Computed values

Y2MnIr4As3 in P-4m2 by PBEsol (remark: not the ground state) -> unit cell volume (Z = 1) 170.4 Å³
YLaN2 in P4/mmm by PET-MAD-S 1.6 (machine-learned potential) -> unit cell volume (Z = 1) 65.94 Å³, volume per atom 16.48 Å³
tetragonal GaAlV6 in P-4m2, No. 115 by PBEsol -> unit cell volume 212.8 Å³, number of formula units Z 2
Ga2Y3N5 in R3m by rMS-RPBEl -> unit cell volume (hexagonal axes) 474.5 Å³, number of atoms in the cell 30
cubic MnBa2NaH6 in Fm-3m, No. 225 by r2SCAN -> unit cell volume 568.8 Å³, number of atoms in the cell 40, volume per atom 14.22 Å³
Mg3CdZn2Te6 in P3m1 by PBE -> unit cell volume 397.2 Å³, number of formula units Z 1, volume per atom 33.10 Å³
CuIn3As2Se2 in P-4m2 by r2SCAN -> unit cell volume 212.4 Å³, number of formula units Z 1, volume per atom 26.55 Å³
monoclinic LaInRb2S4 in P2/m, No. 10 by SevenNet-l3i5 (machine-learned potential) -> unit cell volume 230.1 Å³, number of atoms in the cell 8
orthorhombic In4Sb3P in Pmm2, No. 25 by HSE06 -> unit cell volume 259.8 Å³, number of formula units Z 1, volume per atom 32.47 Å³
MgCdSe2 in I-42d by PBEsol -> unit cell volume 434.3 Å³, number of atoms in the cell 16
monoclinic In2BaTeSe3 in C2, No. 5 by r2SCAN -> unit cell volume 471.0 Å³, number of atoms in the cell 14, volume per atom 33.64 Å³
triclinic RuAl24B7N32 in P1, No. 1 by r2SCAN -> unit cell volume 620.2 Å³, number of atoms in the cell 64
Al2CrO6 in P42/mnm by r2SCAN -> unit cell volume 162.4 Å³, number of atoms in the cell 18
PdPt3Cu2Al2 in Fmm2 by PBEsol -> unit cell volume (Z = 4) 433.8 Å³
InAl2N3 in Cc by MS1 -> unit cell volume 287.6 Å³, number of formula units Z 4, volume per atom 11.98 Å³
cubic GaNiIrCd in F-43m, No. 216 by r2SCAN -> unit cell volume (16 atoms) 232.5 Å³
rhombohedral ordered In0.5Ga0.5N in R3m, No. 160 by PET-OMAD-S (machine-learned potential) -> unit cell volume (hexagonal axes, 12 atoms) 161.2 Å³
orthorhombic FeW3 in Cmmm, No. 65 by SevenNet-l3i5 (machine-learned potential) (remark: doubtful: it relaxed to a cell whose proportions differ from the given one's by over 8%) -> unit cell volume (Z = 2) 115.6 Å³
trigonal PdCoRuSi6 in P3m1, No. 156 by PBE -> unit cell volume (9 atoms) 132.3 Å³, volume per atom 14.69 Å³
triclinic C14H16O2 in P-1, No. 2 by r²SCAN+rVV10 -> unit cell volume 506.2 Å³, number of formula units Z 2
triclinic CuY3O6 in P-1, No. 2 by r2SCAN -> unit cell volume 128.6 Å³, number of formula units Z 1
orthorhombic Au2BeCdCs2Te4 in C222, No. 21 by r²SCANh -> unit cell volume (20 atoms) 711.2 Å³, volume per atom 35.56 Å³
Na2Ag2Br3I in P4/mmm by PBEsol -> unit cell volume (8 atoms) 203.3 Å³
orthorhombic Pb3Si in Pmma, No. 51 by PBEsol -> unit cell volume (8 atoms) 281.6 Å³, volume per atom 35.20 Å³